Computed values

Formula, Symmetry, Method, Formation energy from the elements [eV per atom]
Re₂GaC, "P6₃/mmc, #194", GGA-PBEsol, 0.29